DFT results

Hf(H2PO4)(PO4)·2H2O (No. 4) | r2SCAN and r2SCAN+rVV10 (remark: signs depend on the cell's orientation) | ionic contribution to the electro-optic coefficient r43: -0.77 pm/V | ionic contribution to the electro-optic coefficient r22: 0.51 pm/V | ionic contribution to the electro-optic coefficient r52: 0.46 pm/V | ionic contribution to the electro-optic coefficient r12: -0.33 pm/V | ionic contribution to the electro-optic coefficient r32: -0.27 pm/V | ionic contribution to the electro-optic coefficient r61: -0.15 pm/V